{"formula": "MgCO₃", "sg": "P321", "xc": "r²SCAN", "most intense Raman peak [cm⁻¹]": 1104, "Raman peak area percent (strongest line)": 52, "Raman efficiency dS/dΩ of the most intense line [×10⁻⁹ per cm per sr]": 35, "Raman efficiency (total) [×10⁻⁹ per cm per sr]": 68, "Tr(ε∞)/3": 2.65}
{"formula": "YCuSe2", "sg": "P3m1", "xc": "r²SCAN", "most intense Raman peak [cm⁻¹]": 185, "Raman peak area percent (strongest line)": 27, "Raman efficiency dS/dΩ of the most intense line [×10⁻⁹ per cm per sr]": 1600, "Raman efficiency (total) [×10⁻⁹ per cm per sr]": 6200, "Tr(ε∞)/3": 8.57}